Simulation summary

Calculations on Co5 Cu3 (space group Pmm2) with MACE-MPA-0 (machine-learned potential) (remark: without LO-TO splitting) yield a highest zone-center phonon of 258 cm⁻¹.

Calculations on Ca2 Hf1 O6 V1 (space group P21/c) with r2SCAN+U yield a mean Bader basin volume (Ca) of 11.5 Å³, a mean Bader basin volume (Hf) of 9.7 Å³, a mean Bader basin volume (V) of 6.8 Å³ and a mean Bader basin volume (O) of 13.0 Å³.

With DFT-r2SCAN, we obtain for Bi2 Ge1 O5 (space group Cmc21) a shear modulus of 44.8 GPa, a Young's modulus of 110 GPa, a Poisson ratio of 0.23, a density of 8.09 g/cm³, a hydrostatic bulk modulus of 66.0 GPa and a universal anisotropy index of 0.28.

Calculations on the Al_Zn-Sn_Zn complex in wurtzite ZnO with DFT-HSE06 (remark: shallow levels aren't counted) yield a highest stable charge of 3 e and a lowest stable charge of 1 e.

With r2SCAN+rVV10, we obtain for ThGe(100) deposited on zinc telluride (100) a shortest distance across of 2.79 Å and an interface dipole of -0.832 eV.

With DFT-r2SCAN, we obtain for Al3 Au2 Hf2 Rh1 Zr1 (space group Amm2) a volume of 17.8 Å³ per atom.

With DFT-r2SCAN, we obtain for Al2 Ba2 N4 Sr1 (space group Pna21) a density of 5.11 g/cm³, an energy above competing phases of 8 meV/atom and a cohesive energy of 4.72 eV/atom.

Calculations on Bi2 La7 N2 Si1 (space group I4/mmm) with r2SCAN+rVV10 yield an electrons per atom (filled shells, La 5d) of 1.9, a band centre from the Fermi level (filled shells, La 5d) of -2.16 eV, an electrons per atom (filled shells, La 4f) of 0.2, a band centre from the Fermi level (filled shells, La 4f) of -2.02 eV, an electrons per atom (filled shells, Si 3p) of 2.9 and a band centre from the Fermi level (filled shells, Si 3p) of -1.92 eV.

With r2SCAN+U, we obtain for Ni1 Np2 O9 Rb3 (space group P-3m1) a magnetic moment of 0.00 μB per atom.

With DFT-r2SCAN, we obtain for As_Si in Hf1 Pd1 Si1 (space group Pnma) (site fraction 1/8) a lattice constant a of 6.572 Å, a lattice constant b of 3.886 Å, a lattice constant c of 7.576 Å, a mean distance from the doped site to its 9 nearest neighbours of 2.699 Å and a change in volume per atom of 0.662 %.

Calculations on Cs3 Np2 O9 Tl1 (space group P-3m1) with r2SCAN shifted to the HSE06 gap yield a refractive index at 589 nm (across c) of 2.35 and a refractive index at 589 nm (along c) of 2.36.

Calculations on Hf1 Nb3 Ta2 (space group P4/mmm) with DFT-r2SCAN yield a mean Bader basin volume (Hf) of 17.8 Å³, a mean Bader basin volume (Ta) of 19.0 Å³ and a mean Bader basin volume (Nb) of 18.8 Å³.

With r2SCAN+rVV10, we obtain for Al1 Br2 Cl4 Rh1 (space group C2/c) a density of 3.82 g/cm³, an energy above competing phases of 6 meV/atom and a cohesive energy of 3.49 eV/atom.

With GW (G0W0 from r2SCAN), we obtain for Cs1 K1 Se1 (space group P4/nmm) a calculated band gap of 3.67 eV.

With DFT-PBEsol, we obtain for Hf1 Mo1 Ti2 (space group F-43m) a formation energy of 0.05 eV per atom.

With r2SCAN+rVV10, we obtain for B1 Ba1 S3 (space group P1) a density of 3.24 g/cm³, an energy above competing phases of 53 meV/atom and a cohesive energy of 4.82 eV/atom.

With PBEsol+DMFT, we obtain for Mo1 Pt1 S6 V1 (space group Cm) a calculated band gap of 0.00 eV.

Calculations on B2 Cd1 O4 (space group I4/m) (-1.2% [001] uniaxial strain) with DFT (LDA) yield a volume of 9.4 Å³ per atom.

Calculations on Ni2 Si2 Th1 (space group P4/nmm) with DFT-r2SCAN yield a formation energy of -0.87 eV per atom.

With r2SCAN+rVV10, we obtain for Ba6 In1 N1 (space group C2/m) a resistivity times mean free path along worst axis of 98.2 ×10⁻¹⁶ Ω m² and a spin polarisation of current of 94 %.

Calculations on Rb on Dy's site in RbDyS2 (space group R-3m) with r2SCAN+rVV10 with HSE06 band edges (remark: further charges may be stable; 4f levels left out) yield a transition level above valence band (-1/-2) of 1.02 eV and a transition level below conduction band (-1/-2) of 2.17 eV.

With DFT-r2SCAN, we obtain for Al4 Ge1 O10 Zr1 (space group Amm2) a volume of 10.5 Å³ per atom.

With DFT-r2SCAN, we obtain for Ag5 Ca2 (space group Ibam) a states at the Fermi level of 0.38 per eV per atom.

With DFT-HSE06, we obtain for Sn_i in Mg1 O3 Sn2 (space group Pnma) (remark: further charges may be stable) a transition level above valence band (+2/0) of 0.84 eV and a transition level below conduction band (+2/0) of 0.78 eV.

With DFT-PBEsol, we obtain for NaLiTa2O6 (space group R3) (2 + 2 superlattice) a formation energy of -2.71 eV per atom.

With r2SCAN+rVV10, we obtain for C5H4NI (space group Fdd2) an elastic constant (C11) of 15.7 GPa, an elastic constant (C12) of 7.9 GPa, an elastic constant (C13) of 5.5 GPa, an elastic constant (C22) of 10.9 GPa, an elastic constant (C23) of 8.0 GPa and an elastic constant (C33) of 64.4 GPa.

Calculations on CsNd2Ag3Te5 (space group Cmcm) with r2SCAN+rVV10 yield an elastic constant (C44) of 20.2 GPa, an elastic constant (C55) of 18.7 GPa and an elastic constant (C66) of 18.2 GPa.

With r2SCAN+U, we obtain for Cl6 Cu1 Eu1 K2 (space group I4/mmm) a mean spins with what they induce (Eu) of 5.98 μB.

Calculations on C5H5FAtN (space group P21/m) with rVV10 yield a volume of 13.9 Å³ per atom.

With DFT-HSE06, we obtain for Co1 F4 Sr1 (space group I41/a) a sizes of the largest moments within atomic spheres (Co) of 2.59 μB.

Calculations on Li4Tb3ErTe8 (space group R-3m) with r2SCAN+rVV10 (remark: 4f levels left out) yield an energy above hull of 0.0 meV/atom, a density of 6.20 g/cm³ and a formation energy with spin-orbit coupling of -1.511 eV/atom.

With r2SCAN + spin-orbit coupling, we obtain for electrons as charge carriers in O6 P2 Pt1 (space group Pmna) a Seebeck coefficient at 600 K (doping 1e+18 per cm³) of -780 μV/K, a Seebeck coefficient at 600 K (doping 1e+19 per cm³) of -582 μV/K, a Seebeck coefficient at 600 K (doping 1e+20 per cm³) of -383 μV/K and a Seebeck coefficient at 600 K (doping 1e+21 per cm³) of -186 μV/K.